Calculated properties

L12 HfAl3 in Pm-3m, (110)-oriented surface, terminated by a half layer of HfAl over 2 Al
functional: r²SCAN
mean of the two principal surface stresses (tension positive): 2.3 N/m